Task: estimate the r2SCAN+rVV10 result for C₂₄H₂₈LiN₈S₄Sm (I4̄).
Answer: electron effective mass 5.50 m_e

Q: What does r2SCAN meta-GGA give for Sr₂RhZn₅ (I4mm)?
A: The mean Sr Bader volume is 21.9 Å^3, the mean Rh Bader volume is 25.8 Å^3 and the mean Zn Bader volume is 23.4 Å^3.

Task: estimate the r2SCAN meta-GGA result for LaAu6Si2 (P4/mmm).
Answer: compression modulus 121 GPa

Q: What does r2SCAN+SOC give for holes in Sn(PO₄)F (Pnma)?
A: The largest ratio of power factor to scattering time at 300 K is 15 ×10¹⁰ W/(m K² s), the largest ratio of power factor to scattering time at 600 K is 18 ×10¹⁰ W/(m K² s) and the largest ratio of power factor to scattering time at 900 K is 17 ×10¹⁰ W/(m K² s).

Q: What does r2SCAN+SOC give for holes in ZrRh₃B (Pm3̄m) (remark: The undoped crystal's own electrons and holes change the coefficient by 10 μV/K or more up to 10²⁰ per cm³ at 300 K, up to 10²⁰ at 600 K and up to 10²¹ at 900 K, and the second set's often at heavier doping and lower temperature too. Those values, of which some even have their sign reversed, hang on the overlap, and on giving electrons and holes the same relaxation time. r2SCAN can close a real gap. HSE06 gives these bands no gap)?
A: The thermoelectric power at 900 K and a carrier density of 1e+18 cm⁻³ is 6 μV K⁻¹, the thermoelectric power at 900 K and a carrier density of 1e+19 cm⁻³ is 8 μV K⁻¹, the thermoelectric power at 900 K and a carrier density of 1e+20 cm⁻³ is 32 μV K⁻¹ and the thermoelectric power at 900 K and a carrier density of 1e+21 cm⁻³ is 129 μV K⁻¹.

Task: estimate the r2SCAN meta-GGA result for Re₃S₄Br (P2₁/c).
Answer: average Bader charge of Re 0.99 e, average Bader charge of S -0.63 e and average Bader charge of Br -0.45 e

Q: What does r2SCAN+SOC give for negative charge carriers (e⁻) in Ba₃Ti₂O₇ (I4/mmm)?
A: The thermoelectric power at 600 K and a carrier density of 1e+18 cm⁻³ is -614 μV K⁻¹, the thermoelectric power at 600 K and a carrier density of 1e+19 cm⁻³ is -416 μV K⁻¹, the thermoelectric power at 600 K and a carrier density of 1e+20 cm⁻³ is -221 μV K⁻¹ and the thermoelectric power at 600 K and a carrier density of 1e+21 cm⁻³ is -55 μV K⁻¹.

Q: What does r2SCAN meta-GGA give for MgNi₂P₂ (I4/mmm)?
A: The enthalpy of formation is -0.59 eV/atom.

Q: What does a dielectric-dependent hybrid+SOC give for the Pb₀.₅Sr₀.₅TiO₃/KNbO₃ heterojunction grown on NdScO₃(001) (remark: this method failed a lab check: barrier for electrons)?
A: The conduction band step from Pb0.5Sr0.5TiO3 to KNbO3 is -0.560 eV.

Task: estimate the r2SCAN meta-GGA result for GaAl₂(PO₄)₃ (C2).
Answer: absolute value of eQV_zz/h at the aluminum nucleus 4.03 MHz and position of the highest-frequency peak in the aluminum NQR spectrum 1.17 MHz

Task: estimate the r2SCAN meta-GGA result for the (101) surface of Sr2PO3N (Pnma) (ending in 2 O over Sr).
Answer: surface energy 1.01 J m-2

Task: estimate the r2SCAN with HSE06 band edges result for a film of Mo₃Cu on amorphous ZrO₂ (remark: a learned potential made the glass; doubtful).
Answer: p-type Schottky barrier 3.892 eV

Task: estimate the r2SCAN meta-GGA result for a Nb contact to O-terminated diamond(001).
Answer: specific interface energy γi -4.80 J m-2

Task: estimate the r2SCAN+rVV10 result for Cs₃AuHF (P2₁/m).
Answer: V/N 34.4 Å3/atom

Q: What does r2SCAN meta-GGA give for Y₂Pt₃Al₄Ge (P4̄m2)?
A: The mean Y Bader volume is 15.8 Å^3, the mean Pt Bader volume is 33.5 Å^3, the mean Al Bader volume is 7.2 Å^3 and the mean Ge Bader volume is 23.6 Å^3.

Q: What does HSE06 hybrid DFT give for ScBiS3 (R3c) (+2% biaxial strain in the (0001) plane, other dimensions held)?
A: The mean nearest-neighbour (NN) spacing is 2.609 Å, the minimum distance from Bi to its nearest neighbors is 2.704 Å and the maximum distance from Bi to its first-shell neighbors is 2.991 Å.